DFT results

ordered W$_{0.75}$Mo$_{0.25}$S$_2$ in P$\bar{6}$m2 was studied in GFN1-xTB (tight binding), where its conventional cell volume (12 atoms) equals 205.7 Å³. Within HSEsol, Pd6 Sb1 Zr1 in P4/mmm is found to have a cell volume V (8 atoms) of 124.4 Å³. Within SCAN+rVV10, MnTe2 in Fd-3m is found to have a cell volume of 1293 Å³ and a number of formula units Z of 16. Fe8C in I4/mmm was studied in r²SCAN, where its volume of the conventional unit cell equals 201.1 Å³ and its number of formula units Z equals 2.